We ran DFT (r2SCAN) on PdTi$_4$Zn$_5$ (No. 123) and found that its bulk modulus is 124 GPa.

When a-Al$_2$O$_3$ with a Re$_3$Ir metal gate is calculated with r²SCAN with HSE06 band edges (remark: a learned potential made the glass; doubtful), the Φ$_{Bp}$ is 3.947 eV.

We ran r²SCAN+rVV10 on a hexagonal CoSn(10-10)/tetragonal Ba$_2$ZnN$_2$(001) stack (remark: this method failed a lab check: work of separation) and found that its work per unit area to separate the interface into two free surfaces is 1.45 J/m2.

We ran DFT (r2SCAN) on Co$_3$Fe$_4$Rh (No. 123) and found that its local magnetic moment on Fe is 3.18 μB and its local magnetic moment on Rh is 1.02 μB.

When Cs$_7$Li$_4$O$_{16}$Ta$_4$Tl (No. 1) is calculated with r²SCANh, the electronic dielectric constant is 2.88, the lowest optical phonon frequency at Γ is 19 cm^-1 and the maximum phonon frequency ω$_{max}$ at Γ (with NAC) is 889 cm^-1.

We ran r²SCAN+rVV10 on C20H28Cd3N2O20 (P-1) and found that its mean Bader effective charge Q$_B$ of N is -1.19 e, its mean Bader effective charge Q$_B$ of H is 0.43 e, its mean Bader effective charge Q$_B$ of Cd is 1.40 e, its mean Bader effective charge Q$_B$ of C is 0.57 e and its mean Bader effective charge Q$_B$ of O is -1.26 e.

We ran DFT (r2SCAN) on AsBrF$_3$K (No. 2) and found that its effective mass of electrons at an angle of 20° to the crystallographic a axis is 1.7 m0, its effective mass of electrons (8° from the normal to the a–c plane) is 2.9 m0 and its electron effective mass along a direction 8° from [101] is 4.1 m0.

We ran r²SCAN+rVV10 with HSE06 band edges on cubic bismuth ruthenate (110)/tetragonal AlInP$_2$(100) [zincblende (110)] (remark: this method failed a lab check: a barrier's change between two metals on one substrate) and found that its Φ$_{Bn}$ is 1.45 eV and its Φ$_{Bp}$ is 0.74 eV.

When In$_2$Ni (No. 225) is calculated with PBEsol+DMFT, the largest local d moment surviving at long times in the paramagnet is 0.031 μB, the maximum instantaneous local moment of a d shell is 0.943 μB and the m*/m$_{band}$ is 1.148.

When B33 HfPt (Cmcm) is calculated with DFT (r2SCAN), the small-sphere absorption in water over the 400–700 nm range is 16 μm²/μm³ and the small-sphere absorption in water over the 700–1350 nm range is 5.3 μm²/μm³.

We ran GFN1-xTB (tight binding) on Al$_6$As$_5$Sb (No. 115) and found that its cell volume per atom is 22.3 Å^3/atom.

We ran hybrid DFT (HSE06) on Ca$_3$Fe$_4$P$_4$ (No. 217) and found that its calculated energy band gap is 1.05 eV.